NaAsF₆ in Fm3̄m was studied in r2SCAN, where its cell volume V (Z = 4) equals 513.9 Å³.

tin chloride (SnCl₄) in P2₁/c was studied in r2SCAN+rVV10, where its cell volume V equals 596.2 Å³ and its number of atoms in the cell equals 20.

Within r2SCAN+D3(BJ), C₁₀H₁₀Br₂O₂ in Cc is found to have a unit cell volume (96 atoms) of 1047 Å³ and a volume per atom of 10.91 Å³.

Within PBEsol, potassium rubidium copper arsenide (KRb₂Cu₃As₂) in R3̄m is found to have a conventional cell volume (hexagonal axes) of 616.0 Å³ and a number of formula units Z of 3.

Within HSEsol, BaBeSi2Te6 in P1 is found to have a conventional cell volume (Z = 1) of 318.3 Å³.

Within HSE06, Bi₂Zn₃Sr₃AsH₃ in R3 is found to have a cell volume (hexagonal axes) of 770.5 Å³, a number of atoms in the cell of 36 and a volume per atom of 21.40 Å³.

rock-salt ZrN in Fm3̄m was studied in HSE03, where its cell volume V equals 95.16 Å³, its number of atoms in the cell equals 8 and its volume per atom equals 11.89 Å³.

Within PBE, ordered RbNaSe₁.₅S₁.₅ in Cm is found to have a unit cell volume (20 atoms) of 588.1 Å³.

cesium bismuth plutonium oxide (Cs₂BiPuO₆) in Fm3̄m was studied in r2SCAN+U, where its cell volume V equals 687.2 Å³ and its number of atoms in the cell equals 40.

sodium cadmium tin telluride (Na₂CdSnTe₄) in I4̄ was studied in SOGGA11, where its volume of the conventional unit cell equals 687.2 Å³ and its number of formula units Z equals 2.

MgBaAsF in P4/nmm was studied in PET-MAD-S 1.6+D3(BJ) (machine-learned potential), where its unit cell volume (Z = 2) equals 181.8 Å³.

Within MS2, the Fe-Mn-Ga compound Fe₂MnGa in Fm3̄m is found to have a volume of the conventional unit cell of 182.9 Å³, a number of formula units Z of 4 and a volume per atom of 11.43 Å³.